Simulation summary

crystal & space group & functional & unit cell volume (18 atoms) [Å³] \\
\hline
NiPd₄Pt₄ & I4/mmm & r²SCAN & 265.0 \\